rock salt barium selenide, substitutional nitrogen impurity at the selenium site
functional: r2SCAN+rVV10 with HSE06 band edges
transition level above valence band (0/-1): 1.74 eV
transition level below conduction band (0/-1): 1.07 eV

β-lead monoxide (space group Pbcm, No. 57), substitutional sulfur impurity at the oxygen site
functional: HSE06
remark: further charges may be stable
transition level above valence band (+4/+2): 0.53 eV
transition level below conduction band (+4/+2): 2.42 eV
transition level above valence band (+2/0): 1.00 eV
transition level below conduction band (+2/0): 1.95 eV

Sr₂BiScO₆ (space group P2₁/c, No. 14), strontium monovacancy
functional: HSE06
transition level above valence band (+2/+1): 0.70 eV
transition level below conduction band (+2/+1): 3.00 eV

lithium niobite (space group P6₃/mmc, No. 194), substitutional chlorine impurity at the oxygen site
functional: DD-RSH-CAM
remark: further charges may be stable
transition level above valence band (+1/0): 1.75 eV
transition level below conduction band (+1/0): 0.83 eV
transition level above valence band (0/-1): 2.20 eV

Ba2Bi2O5 (space group P21/c), N on O's site, site 2a at 0 0 0
functional: HSE06
remark: further charges may be stable
transition level above valence band (+3/-1): 1.37 eV
transition level below conduction band (+3/-1): 1.63 eV

LiCuCO₃ (space group P2₁/c, No. 14), substitutional zinc impurity at the copper site
functional: HSE06
transition level above valence band (+1/0): 1.68 eV
transition level below conduction band (+1/0): 1.88 eV
transition level above valence band (0/-1): 1.90 eV
transition level below conduction band (0/-1): 1.67 eV

SrAu₂O₄ (space group I4₁/a, No. 88), substitutional chlorine impurity at the oxygen site
functional: HSE06
transition level above valence band (+1/0): 2.49 eV
transition level below conduction band (+1/0): 0.76 eV
transition level above valence band (0/-1): 2.64 eV
transition level below conduction band (0/-1): 0.62 eV

non-crystalline O₀.₆₆₆₇Si₀.₃₃₃₃, silver in an interstitial position, mean value for the sites sampled
functional: r2SCAN
remark: the same calculation in HSE06 failed its lab check; a learned potential made the glass; only 2 of 6 sites gave a value
transition level above valence band (+2/+1): -0.85 eV

KHfS₂F (space group P2₁/m, No. 11), substitutional aluminum impurity at the hafnium site
functional: HSE06
transition level above valence band (+3/+1): 0.72 eV
transition level below conduction band (+3/+1): 2.03 eV
transition level above valence band (+1/-1): 0.97 eV
transition level below conduction band (+1/-1): 1.78 eV

dolomite (calcium magnesium carbonate), substitutional lanthanum impurity at the calcium site
functional: DD-RSH-CAM
transition level above valence band (+1/0): 7.81 eV
transition level below conduction band (+1/0): 2.42 eV
transition level above valence band (0/-1): 7.81 eV
transition level below conduction band (0/-1): 2.42 eV

AgScP2S6 (space group P-31c), Cl on S's site
functional: HSE06
remark: further charges may be stable
transition level above valence band (+1/-1): 1.57 eV
transition level below conduction band (+1/-1): 1.39 eV

sphalerite (zinc(II) sulfide), substitutional aluminum impurity at the zinc site adjacent to a substitutional chlorine impurity at the sulfur site
functional: HSE06
remark: Al_Zn–Cl_S(+2) is lower with its parts further apart; the host may rearrange around Al_Zn–Cl_S(0)
transition level above valence band (+2/0): 2.69 eV
transition level below conduction band (+2/0): 0.69 eV

zinc(II) selenide, substitutional lithium impurity at the zinc site adjacent to a selenium monovacancy
functional: r2SCAN
transition level above valence band (+1/-1): 1.31 eV

MgZnSe₂ (space group Pmc2₁, No. 26), substitutional fluorine impurity at the selenium site, site multiplicity 2, Wyckoff letter b, coordinates 0.5, 0.34, 0.87
functional: r2SCAN+rVV10 with HSE06 band edges
transition level above valence band (+1/-1): 2.27 eV
transition level below conduction band (+1/-1): 0.73 eV

aluminium selenide (space group Cc, No. 9), substitutional arsenic impurity at the selenium site, at (0.36, 0.41, 0.12), Wyckoff 4a
functional: r2SCAN with HSE06 band edges
remark: further charges may be stable
transition level above valence band (0/-1): 0.93 eV
transition level below conduction band (0/-1): 1.96 eV

HfO2 (space group Pca21), Zr on Hf's site next to interstitial O
functional: PBE0
remark: the host may rearrange around Zr_Hf–O_i(+2)
transition level above valence band (+2/0): 1.27 eV